First-principles data

When F7 Na3 Ti1 (No. 8) is calculated with r2SCAN, the r2SCAN band gap before spin-orbit correction is 4.50 eV.

We ran r2SCAN on K2CeTe3O12 (R-3m) and found that its r2SCAN band gap before spin-orbit correction is 2.17 eV.

When Ca10 O24 P6 S1 (No. 147) is calculated with r2SCAN, the r2SCAN band gap before spin-orbit correction is 4.36 eV.

When Au1 Br2 Cl2 Rb1 (No. 15) is calculated with r2SCAN, the r2SCAN band gap before spin-orbit correction is 1.65 eV.